crystal, symmetry, method, result
LiMgB3C3, P6_322, DFT-r2SCAN, unit cell volume (16 atoms) 139.5 Å³
RbCeCuCl6, P-1, r²SCAN+rVV10, unit cell volume 556.6 Å³; number of formula units Z 2